Calculated properties

When I4mm BaSrTi2O6(100) [perovskite (110)] on R-3m RbLaO2(10-14) is calculated with r2SCAN+rVV10 with HSE06 band edges, the valence band offset Ev(film) − Ev(substrate) is -1.31 eV and the conduction band offset Ec(film) − Ec(substrate) is -2.75 eV.